DFT results

| compound | space group | system | theory | remark | result |
|---|---|---|---|---|---|
| Al3BN4 | Cm | conduction-band electrons | HSE06+SOC | - | absolute Seebeck coefficient S(T = 900 K) at doping level N = 1e+18 cm⁻³ -639 uV/K; absolute Seebeck coefficient S(T = 900 K) at doping level N = 1e+19 cm⁻³ -442 uV/K; absolute Seebeck coefficient S(T = 900 K) at doping level N = 1e+20 cm⁻³ -259 uV/K; absolute Seebeck coefficient S(T = 900 K) at doping level N = 1e+21 cm⁻³ -115 uV/K |
| Sr2PdZrO6 | P2_1/c | p-type transport | r²SCAN+SOC | The undoped crystal's own electrons and holes change the coefficient by 10 μV/K or more up to 10¹⁸ per cm³ at 900 K, and the second set's often at heavier doping and lower temperature too. Those values hang on the gap, and on giving electrons and holes the same relaxation time. r2SCAN usually makes a gap too narrow. HSE06 gives these bands a gap of 2.92 eV | maximum power factor divided by relaxation time at 300 K 22 ×10¹⁰ W/(m K² s); maximum power factor divided by relaxation time at 600 K 39 ×10¹⁰ W/(m K² s); maximum power factor divided by relaxation time at 900 K 44 ×10¹⁰ W/(m K² s) |